When AgCu₃Pd₂O₆ (Pmna, no. 53) is calculated with r²SCAN, the cell volume per atom is 11.9 Å^3/atom.
We ran r²SCAN on Mn₃PdAl₄ (Pmmm, no. 47) and found that its cell volume per atom is 13.9 Å^3/atom.
We ran r²SCAN on CaGaF₆ (Fm3̄m, no. 225) and found that its cell volume per atom is 17.5 Å^3/atom.
When RbKSc₂P₂O (I4mm, no. 107) is calculated with r²SCAN, the cell volume per atom is 22.9 Å^3/atom.